Calculated properties

## WTi₃Se₅Te₂S in No. 156
rVV10 results
conventional cell volume (12 atoms): 278.9 Å³

## KRbSn2O3 in R-3m
PBE+D3(BJ) results
conventional cell volume (hexagonal axes): 481.1 Å³
number of formula units Z: 3

## Sc₂Rh₄CuPtB₂ in No. 139
HSE06 results
conventional cell volume: 273.0 Å³
number of formula units Z: 2

## orthorhombic LaGaO3 in Pnma
PBE results
conventional cell volume (20 atoms): 244.8 Å³

## TaMo in No. 65
MACE-MPA-0 (machine-learned potential) results
conventional cell volume: 67.23 Å³
number of formula units Z: 2
volume per atom: 16.81 Å³

## IrMn in No. 123
PW91 results
remark: doubtful: the run may have ended in a false, metastable or unconverged electronic or spin state
conventional cell volume: 26.49 Å³
number of atoms in the cell: 2
volume per atom: 13.24 Å³

## TiVAl₄B₁₂ in No. 191
r2SCAN results
conventional cell volume (Z = 1): 149.2 Å³
volume per atom: 8.290 Å³

## Al₂IrO₆ in No. 150
r2SCAN+rVV10 results
conventional cell volume: 253.0 Å³
number of formula units Z: 3

## Al4Ge3O12 in C2/m
HSE06 results
conventional cell volume (Z = 2): 366.3 Å³

## WVSi₂ in No. 187
SCAN results
conventional cell volume (Z = 1): 55.50 Å³
volume per atom: 13.87 Å³

## GaAl₂NSb₂ in No. 156
PBE results
conventional cell volume (Z = 1): 138.6 Å³

## Heusler Cu2HfAl in Fm-3m
r2SCAN results
conventional cell volume: 233.8 Å³
number of formula units Z: 4

## Ca₂MnRh₃ in No. 166
PBEsol results
conventional cell volume (hexagonal axes, 18 atoms): 309.4 Å³
volume per atom: 17.19 Å³

## Sn2GeGa5 in P3m1
r2SCAN results
conventional cell volume (Z = 1): 192.1 Å³

## niobium pentoxide (Nb₂O₅) in No. 59
rev-vdW-DF2 results
conventional cell volume: 197.5 Å³
number of atoms in the cell: 14

## NiVCl₆ in No. 146
r2SCAN+U results
conventional cell volume (hexagonal axes): 573.8 Å³
number of formula units Z: 3